First-principles data

formula & method & remark & minimum thermal conductivity at 300 K (Cahill-Pohl model) [W m⁻¹ K⁻¹] & high-temperature limit of the Cahill-Pohl minimum thermal conductivity [W m⁻¹ K⁻¹] & compressional wave velocity [km/s] & transverse speed of sound [km/s] \\
\hline
amorphous In50Si30Zn20 oxide & r2SCAN+rVV10 & a learned potential made the glass & 0.93 & 1.0 & 5.10 & 2.61 \\
amorphous Ge6Sb6Te88 & r2SCAN+rVV10 & a learned potential made the glass; its conductivities tend to be high & 0.23 & 0.23 & 2.20 & 1.15 \\